Calculated properties

Tl₂YLi (Fm-3m) by r²SCAN -> net magnetic moment 0.00 μB/formula unit
Co₂Gd₂B₃C (P1) by HSEsol (remark: another spin order may be lower) -> net magnetic moment 16.31 μB/formula unit
PbAu₂P₂ (Cmcm) by r2SCAN+rVV10 -> net magnetic moment 0.00 μB/formula unit
Co₂OF₂ (I4/mmm) by PBE+U -> net magnetic moment 0.00 μB/formula unit